First-principles data

[DFT (r2SCAN)] CoInLa2Sn (P4/mmm, No. 123): elastic constant C11 = 94.5 GPa, elastic constant C12 = 39.3 GPa, elastic constant C13 = 32.0 GPa, elastic constant C33 = 170 GPa, elastic constant C44 = 33.4 GPa, elastic constant C66 = 19.9 GPa
[MACE-MPA-0 (machine-learned potential)] GeP2 (Pa-3, No. 205) (remark: without LO-TO splitting): maximum zone-center phonon frequency (no LO-TO splitting) = 464 1/cm